Calculated properties

[r2SCAN with HSE06 band edges] AgZnPO4 (P21), Mn on Zn's site, site 2a at 0.06 0.69 0.67 (remark: further charges may be stable): zero phonon line (electron capture at charge +1) = 2.74 eV, relaxation energy (electron capture at charge +1) = 1.20 eV, mean phonon energy (electron capture at charge +1) = 78 meV, classical barrier to nonradiative capture (electron capture at charge +1) = 0.49 eV, emission peak if radiative (electron capture at charge +1) = 1.54 eV, emission width at 300 K (electron capture at charge +1) = 0.76 eV
[r2SCAN] MgNbMn4 (F-43m): mean spins with what they induce (Mn) = 2.28 μB
[r2SCAN+SOC] Al2La6GeS14 (P3, no. 143), valence-band holes: highest power factor over relaxation time (300 K) = 4.9 ×10¹⁰ W/(m K² s), highest power factor over relaxation time (600 K) = 12 ×10¹⁰ W/(m K² s), highest power factor over relaxation time (900 K) = 16 ×10¹⁰ W/(m K² s)
[r2SCAN] RhAg2CaF8 (P2/m, no. 10): mean Bader basin volume (Ag) = 17.5 Å³, mean Bader basin volume (Ca) = 12.2 Å³, mean Bader basin volume (Rh) = 11.7 Å³, mean Bader basin volume (F) = 13.5 Å³
[r2SCAN+SOC] SnKSb (P6_3mc, no. 186) (remark: The undoped crystal's own electrons and holes change the coefficient by 10 μV/K or more up to 10¹⁸ per cm³ at 600 K and up to 10¹⁹ at 900 K, and the second set's often at heavier doping and lower temperature too. Those values, of which some even have their sign reversed, hang on the gap, and on giving electrons and holes the same relaxation time. r2SCAN usually makes a gap too narrow. HSE06 gives these bands a gap of 0.64 eV): undoped conductivity over relaxation time (a, 300 K) = 0.00013 ×10¹⁸ per Ω m s, undoped conductivity over relaxation time (a, 600 K) = 0.047 ×10¹⁸ per Ω m s, undoped conductivity over relaxation time (a, 900 K) = 0.44 ×10¹⁸ per Ω m s, undoped conductivity over relaxation time (c, 300 K) = 0.00022 ×10¹⁸ per Ω m s, undoped conductivity over relaxation time (c, 600 K) = 0.070 ×10¹⁸ per Ω m s, undoped conductivity over relaxation time (c, 900 K) = 0.60 ×10¹⁸ per Ω m s
[LDA] AlIn2N3(100) slab (I-4m2, no. 119), 8.4 Å thick (remark: doubtful: it includes the strain energy of another functional's geometry): surface energy = 1.92 J/m2
[r2SCAN] NiTaTi (Fddd, no. 70): states at the Fermi level per eV per atom of its element (Ti 3d) = 1.15, states at the Fermi level per eV per atom of its element (Ta 5d) = 0.87, states at the Fermi level per eV per atom of its element (Ni 3d) = 0.33
[r2SCAN+U] K2FeP2O7 (P-421m), (100) surface, ending in O over K: outer atoms move out from slab middle (O) = -0.09 Å
[HSE06] Ru2MgO6 (P4_2/mnm, no. 136): computed band gap = 1.34 eV
[r2SCAN+rVV10] SiC0.786 glass (2.342 g/cc) (remark: a learned potential made the glass): pressure = -8.3 GPa
[PBEsol] WFeNi6 (P4/mmm): formation energy = -0.04 eV/atom
[DD-RSH-CAM] La2Ag2O2TeSe (P4mm), N on Se's site (remark: further charges may be stable): transition level above valence band (0/-1) = 0.80 eV, transition level below conduction band (0/-1) = 1.56 eV